We ran DFT-PBEsol on Cd3MgS4 [#160] and found that its cell volume (hexagonal axes) is 581.5 Å³, its number of formula units Z is 3 and its volume per atom is 24.23 Å³.

When TlAsSe2 [#14] is calculated with DFT (LDA), the cell volume is 1601 Å³ and the number of atoms in the cell is 64.

We ran r2SCAN+rVV10 on GeS3 [#11] and found that its volume of the unit cell (Z = 2) is 179.8 Å³.

When Ga2CuCo3Ti2 [#224] is calculated with DFT-r2SCAN, the unit cell volume is 201.3 Å³ and the number of atoms in the cell is 16.

We ran DFT-r2SCAN on AuCaO2 [#12] and found that its unit cell volume is 225.0 Å³ and its number of atoms in the cell is 16.

We ran PET-OMat-S (machine-learned potential) on GaNi2Ti [#123] and found that its unit-cell volume is 52.17 Å³, its number of atoms in the cell is 4 and its volume per atom is 13.04 Å³.

We ran DFT (LDA) on Cs3NaI4 [Pm-3m] and found that its cell volume (8 atoms) is 388.5 Å³.

When IrTlBr6 [#12] is calculated with r2SCAN+rVV10, the cell volume V is 531.0 Å³, the number of formula units Z is 2 and the volume per atom is 33.19 Å³.

We ran DFT-r2SCAN on Zn2La2BN3 [#51] and found that its volume of the conventional unit cell (16 atoms) is 258.7 Å³ and its volume per atom is 16.17 Å³.

When ScRhZn3Cd [R3m] is calculated with DFT-PBEsol, the unit cell volume (hexagonal axes, Z = 3) is 275.6 Å³ and the volume per atom is 15.31 Å³.

When Ga2Te5 [#87] is calculated with PET-OMat-S (machine-learned potential), the unit-cell volume (Z = 2) is 475.4 Å³.

When TaZrSi2 [#26] is calculated with TM, the unit cell volume (8 atoms) is 128.7 Å³.